First-principles data

formula	space group	case	method	remark	result	measured
As4Ga2MgSn	I-42m	point defect v_Sn	r2SCAN+rVV10 with HSE06 band edges	further charges may be stable	ZPL for capture of a valence-band hole (initial charge state +1) 0.64 eV; reorganization energy for hole capture by the q = +1 defect 0.67 eV; average vibrational quantum for hole capture by a center of charge +1 14 meV; HR factor S, lower limit (h⁺ capture, charge state +1) 46.6; classical activation energy for non-radiative capture of a hole by the defect with charge +1 0.00 eV	-
Bi6CoZr10	P-31m	-	r2SCAN	-	D(EF) 0.79 per eV per atom	-
C3Ta2Y2	C2/m	-	r2SCAN	-	ε2 at 3 eV excluding the intraband (Drude) term 9.2; ε2 at 5 eV excluding the intraband (Drude) term 7.5	-
Cu8Ga2Si	C2/m	-	r2SCAN	-	L* (CIELAB colour) 83; CIELAB red-green coordinate a* 3; CIE b* 5; C* 6	-
CuPt7	Fm-3m	-	PBEsol + spin-orbit coupling	-	electron–phonon mass-enhancement parameter λ 0.39; proportion of the total e-ph coupling strength λ carried by the three lowest-lying branches 22 %; superconducting critical temperature Tc 0.19 K; superconducting Tc from anisotropic theory 0.25 K; critical temperature Tc estimated with McMillan's equation 0.22 K; Allen-Dynes superconducting critical temperature 0.22 K	-
Be2CdTe6Zn3	P3m1	-	LDA	-	V/N 26 Å³/atom	-
Ag3MnS4	I-42m	-	PBEsol	-	elastic stiffness coefficient c13 66.13 GPa; elastic stiffness coefficient c33 75.41 GPa; elastic stiffness coefficient c44 12.66 GPa; maximum local spin moment 1.892 Bohr magnetons; νH 0.428; speed of sound (longitudinal, polycrystalline) 4.120 km s⁻¹	-
sodium tetrahydroborate	P42/nmc	-	vdW-DF-cx	-	bulk modulus B 20 GPa	bulk modulus = 22.2 GPa (tetragonal)
CdCON2H4Cl2	P-1	point defect In_Cd	HSE06	further charges may be stable	(+/−) level relative to the valence band maximum 3.51 eV; (+/−) level's depth below the conduction band minimum 1.74 eV	-
rubidium metaborate	R-3c	CB electrons	r2SCAN + spin-orbit coupling	-	maximum S²σ/τ at room temperature 3.1 ×10¹⁰ W/(m K² s); maximum S²σ/τ at 600 K 8.7 ×10¹⁰ W/(m K² s); maximum S²σ/τ at 900 K 16 ×10¹⁰ W/(m K² s)	-
N12NpPa6	R-3	at 300 K	r2SCAN	-	median MFP of heat-carrying phonons 69 nm; median speed of heat-carrying phonons 2.9 km s⁻¹; median relaxation time τ of the heat carriers 25 ps	-
γ-manganese tetraphosphide	-	point defect Se_P, site 4a at 0.2 0.25 0.44	r2SCAN with HSE06 band edges	further charges may be stable	PL FWHM (300 K, hole capture, initial charge 0) 0.30 eV	-
O4SbSc	P21/c	at 300 K	r2SCAN	-	κph ∥ a 20 W m-1 K-1; lattice contribution to the b-axis thermal conductivity 20 W m-1 K-1; c-axis phonon thermal conductivity kph 24 W m-1 K-1	-
BaCuS3Y	Cmcm	mobile holes (h⁺)	r2SCAN + spin-orbit coupling	-	Seebeck coefficient (1e+18 cm⁻³ doping, 600 K) 654 μV/K; Seebeck coefficient (1e+19 cm⁻³ doping, 600 K) 457 μV/K; Seebeck coefficient (1e+20 cm⁻³ doping, 600 K) 271 μV/K; Seebeck coefficient (1e+21 cm⁻³ doping, 600 K) 122 μV/K	-
AgInMg2S4	I-42m	point defect v_Ag[0], Ag-rich	r2SCAN	-	formation energy before relaxation 1.93 eV	-
CaO8P2SrV	P-1	-	r2SCAN+U	-	mean Bader effective charge QB of Sr 1.71 e; mean Bader effective charge QB of Ca 1.62 e; mean Bader effective charge QB of V 1.56 e; mean Bader effective charge QB of P 3.86 e; mean Bader effective charge QB of O -1.58 e	-